| crystal | symmetry | system | expt. | functional | remark | result |
|---|---|---|---|---|---|---|
| FeB-type manganese monoboride | - | - | formation enthalpy = -75.3 kJ/mol (298 K) | PET-OMATPES (a learned potential that was trained on r2SCAN), at its own relaxed structure and not DFT's | - | heat of formation -0.52 eV atom⁻¹ |
| RbBeI3 | C2/m | (001) surface, 12.0 Å film | - | PET-OMAD-S (machine-learned potential) | - | surface formation energy 0.03 J m-2 |
| Rb5Hg19 | I4/m | - | - | r²SCAN | - | DOS(E$_{F}$) (with SOC) 0.33 per eV per atom |
| Sc3Mn2Pd | P4/mmm | - | - | GGA-PBEsol | - | transverse acoustic velocity v$_{T}$ in polycrystalline form 2.637 km s⁻¹; Debye temperature derived from elastic moduli 345.7 K |
| Ho$_{6}$Zn$_{23}$ | Fm-3m | - | - | r²SCAN | - | B$_{0}$ 87 GPa |
| non-crystalline Zn$_{35.1}$Mg$_{7.1}$Ge$_{5.2}$O$_{52.6}$ | - | - | - | r2SCAN+rVV10 | a learned potential made the glass; this method failed its lab check; its conductivities tend to be low | thermal conductivity (Allen-Feldman, 100 K) 0.447 W/(m·K); thermal conductivity (Allen-Feldman, 150 K) 0.574 W/(m·K); thermal conductivity (Allen-Feldman, 200 K) 0.657 W/(m·K); thermal conductivity (Allen-Feldman, 250 K) 0.713 W/(m·K); thermal conductivity (Allen-Feldman, 400 K) 0.796 W/(m·K); thermal conductivity (Allen-Feldman, 500 K) 0.821 W/(m·K) |
| RbThTe2Cl | P21/m | - | - | HSE | - | calculated band gap 2.27 eV |
| FP$_{3}$Sr$_{5}$ | P6$_{3}$/mcm | conduction-band electrons | - | r2SCAN + spin-orbit coupling | The undoped crystal's own electrons and holes change the coefficient by 10 μV/K or more up to 10¹⁸ per cm³ at 900 K, and the second set's often at heavier doping and lower temperature too. Those values hang on the gap, and on giving electrons and holes the same relaxation time. r2SCAN usually makes a gap too narrow. HSE06 gives these bands a gap of 1.51 eV | Seebeck coefficient S at T = 300 K and doping concentration 1e+18 cm⁻³ -594 uV/K; Seebeck coefficient S at T = 300 K and doping concentration 1e+19 cm⁻³ -397 uV/K; Seebeck coefficient S at T = 300 K and doping concentration 1e+20 cm⁻³ -206 uV/K; Seebeck coefficient S at T = 300 K and doping concentration 1e+21 cm⁻³ -44 uV/K |
| Ag$_{2}$BiI$_{6}$In | R3 | on the lattice of K2InBiI6 | - | GGA-PBEsol | - | calculated band gap 1.70 eV |
| AgMn2GaSe4 | I-42m | - | - | r²SCAN | not the ground state | minimum optical phonon frequency ω$_{min}$ at the Γ point (imaginary modes negative) 40.22 1/cm |
| tetragonal Ba$_{2}$CoO$_{7}$Si$_{2}$ | - | - | - | r2SCAN+U | - | ab-plane hole mass 11 m0 |
| C$_{18}$H$_{15}$N$_{3}$O$_{4}$ | P-1 | - | - | r2SCAN+rVV10 shifted to the HSE06 gap | - | RI at 589 nm (vibration direction 46° from a) 1.52; principal index of refraction at λ = 589 nm with vibration direction 38° from c 1.98; principal refractive index at 589 nm (45° from b) 2.13 |